At the rVV10 level, a sheet of Tl2ZrBr6 (space group R-3) (1 layer) shows an energy of cleavage of 0.30 J m-2.